Computed values

[r²SCAN with spin–orbit coupling] CaIrO3-type F3MgNa, free carriers (electrons): 300 K Seebeck coefficient when doped to 1e+18 carriers per cubic centimeter = -415 μV K⁻¹, 300 K Seebeck coefficient when doped to 1e+19 carriers per cubic centimeter = -224 μV K⁻¹, 300 K Seebeck coefficient when doped to 1e+20 carriers per cubic centimeter = -74 μV K⁻¹
[HSE06 with spin–orbit coupling] K(NH3)2NH2 (space group C2221), holes: 300 K Seebeck coefficient when doped to 1e+18 carriers per cubic centimeter = 755 μV K⁻¹, 300 K Seebeck coefficient when doped to 1e+19 carriers per cubic centimeter = 557 μV K⁻¹, 300 K Seebeck coefficient when doped to 1e+20 carriers per cubic centimeter = 358 μV K⁻¹, 300 K Seebeck coefficient when doped to 1e+21 carriers per cubic centimeter = 161 μV K⁻¹
[HSE06 with spin–orbit coupling] O4SSn (space group P-1, #2), free carriers (electrons): 300 K Seebeck coefficient when doped to 1e+18 carriers per cubic centimeter = -515 μV K⁻¹, 300 K Seebeck coefficient when doped to 1e+19 carriers per cubic centimeter = -319 μV K⁻¹, 300 K Seebeck coefficient when doped to 1e+20 carriers per cubic centimeter = -141 μV K⁻¹, 300 K Seebeck coefficient when doped to 1e+21 carriers per cubic centimeter = -54 μV K⁻¹
[r²SCAN with spin–orbit coupling] ZnGaPS (space group R3m), holes: 300 K Seebeck coefficient when doped to 1e+18 carriers per cubic centimeter = 480 μV K⁻¹, 300 K Seebeck coefficient when doped to 1e+19 carriers per cubic centimeter = 292 μV K⁻¹, 300 K Seebeck coefficient when doped to 1e+20 carriers per cubic centimeter = 134 μV K⁻¹, 300 K Seebeck coefficient when doped to 1e+21 carriers per cubic centimeter = 45 μV K⁻¹
[r²SCAN with spin–orbit coupling] BH10Li4N3 (space group I2_13, #199), mobile holes (h⁺) (remark: The holes are so heavy that they may hop rather than move in bands, which the calculation assumes): 300 K Seebeck coefficient when doped to 1e+18 carriers per cubic centimeter = 756 μV K⁻¹, 300 K Seebeck coefficient when doped to 1e+19 carriers per cubic centimeter = 557 μV K⁻¹, 300 K Seebeck coefficient when doped to 1e+20 carriers per cubic centimeter = 359 μV K⁻¹, 300 K Seebeck coefficient when doped to 1e+21 carriers per cubic centimeter = 165 μV K⁻¹
[r²SCAN with spin–orbit coupling] perovskite SrHfS3 (space group Pnma), electrons: 300 K Seebeck coefficient when doped to 1e+18 carriers per cubic centimeter = -498 μV K⁻¹, 300 K Seebeck coefficient when doped to 1e+19 carriers per cubic centimeter = -315 μV K⁻¹, 300 K Seebeck coefficient when doped to 1e+20 carriers per cubic centimeter = -175 μV K⁻¹, 300 K Seebeck coefficient when doped to 1e+21 carriers per cubic centimeter = -47 μV K⁻¹
[HSE06 with spin–orbit coupling] half-Heusler NiSbSc, mobile holes (h⁺): 300 K Seebeck coefficient when doped to 1e+18 carriers per cubic centimeter = 446 μV K⁻¹, 300 K Seebeck coefficient when doped to 1e+19 carriers per cubic centimeter = 254 μV K⁻¹, 300 K Seebeck coefficient when doped to 1e+20 carriers per cubic centimeter = 100 μV K⁻¹, 300 K Seebeck coefficient when doped to 1e+21 carriers per cubic centimeter = 29 μV K⁻¹
[HSE06 with spin–orbit coupling] BaGePt (space group P2_13, #198), free carriers (electrons): 300 K Seebeck coefficient when doped to 1e+18 carriers per cubic centimeter = 6 μV K⁻¹, 300 K Seebeck coefficient when doped to 1e+19 carriers per cubic centimeter = 6 μV K⁻¹, 300 K Seebeck coefficient when doped to 1e+20 carriers per cubic centimeter = 6 μV K⁻¹, 300 K Seebeck coefficient when doped to 1e+21 carriers per cubic centimeter = 5 μV K⁻¹
[r²SCAN with spin–orbit coupling] Bi3CuS5 (space group C2/m, #12), mobile holes (h⁺) (remark: The undoped crystal's own electrons and holes change the coefficient by 10 μV/K or more up to 10¹⁹ per cm³ at 300 K, up to 10²⁰ at 600 K and up to 10²⁰ at 900 K, and the second set's often at heavier doping and lower temperature too. Those values, of which some even have their sign reversed, hang on the gap, and on giving electrons and holes the same relaxation time. r2SCAN usually makes a gap too narrow. HSE06 gives these bands a gap of 0.38 eV): 300 K Seebeck coefficient when doped to 1e+18 carriers per cubic centimeter = -18 μV K⁻¹, 300 K Seebeck coefficient when doped to 1e+19 carriers per cubic centimeter = 209 μV K⁻¹, 300 K Seebeck coefficient when doped to 1e+20 carriers per cubic centimeter = 209 μV K⁻¹, 300 K Seebeck coefficient when doped to 1e+21 carriers per cubic centimeter = 69 μV K⁻¹
[r²SCAN with spin–orbit coupling] SiTe2 (space group P21/c), electrons (remark: The undoped crystal's own electrons and holes change the coefficient by 10 μV/K or more up to 10¹⁸ per cm³ at 900 K, and the second set's often at heavier doping and lower temperature too. Those values hang on the gap, and on giving electrons and holes the same relaxation time. r2SCAN usually makes a gap too narrow. HSE06 gives these bands a gap of 1.17 eV): 300 K Seebeck coefficient when doped to 1e+18 carriers per cubic centimeter = -459 μV K⁻¹, 300 K Seebeck coefficient when doped to 1e+19 carriers per cubic centimeter = -265 μV K⁻¹, 300 K Seebeck coefficient when doped to 1e+20 carriers per cubic centimeter = -100 μV K⁻¹, 300 K Seebeck coefficient when doped to 1e+21 carriers per cubic centimeter = -30 μV K⁻¹
[r²SCAN with spin–orbit coupling] Ba2O7Si2Zn (space group C2/c, #15), mobile holes (h⁺): 300 K Seebeck coefficient when doped to 1e+18 carriers per cubic centimeter = 677 μV K⁻¹, 300 K Seebeck coefficient when doped to 1e+19 carriers per cubic centimeter = 479 μV K⁻¹, 300 K Seebeck coefficient when doped to 1e+20 carriers per cubic centimeter = 284 μV K⁻¹, 300 K Seebeck coefficient when doped to 1e+21 carriers per cubic centimeter = 114 μV K⁻¹
[r²SCAN with spin–orbit coupling] BaSiTe3 (space group P-1), electrons (remark: The undoped crystal's own electrons and holes change the coefficient by 10 μV/K or more up to 10¹⁸ per cm³ at 900 K, and the second set's often at heavier doping and lower temperature too. Those values hang on the gap, and on giving electrons and holes the same relaxation time. r2SCAN usually makes a gap too narrow. HSE06 gives these bands a gap of 1.43 eV): 300 K Seebeck coefficient when doped to 1e+18 carriers per cubic centimeter = -593 μV K⁻¹, 300 K Seebeck coefficient when doped to 1e+19 carriers per cubic centimeter = -397 μV K⁻¹, 300 K Seebeck coefficient when doped to 1e+20 carriers per cubic centimeter = -215 μV K⁻¹, 300 K Seebeck coefficient when doped to 1e+21 carriers per cubic centimeter = -55 μV K⁻¹